DFT results

Cr1 N1 Zr2 (space group P63/mmc) | PET-OMat-S (machine-learned potential) (remark: not the ground state) | conventional cell volume: 129.4 Å³ | number of atoms in the cell: 8
Li2 Se4 Sn1 Zn1 (space group I-42m) | r²SCAN+rVV10 | conventional cell volume: 385.3 Å³ | number of formula units Z: 2
Al1 Co2 Ni1 Pt2 (space group P4mm) | PBEsol | conventional cell volume (6 atoms): 74.24 Å³
As1 F6 K2 Rb1 (space group Fm-3m) | MS-PBEl | conventional cell volume: 845.9 Å³ | number of formula units Z: 4